1. ZnAuSr$_{2}$ (No. 11), -0.75% (001) biaxial strain: DFT (r2SCAN) longest Zn–neighbour distance in the first coordination sphere 2.664 Å, ε$_{⊥}$ (normal to the (001) plane) 0.892 %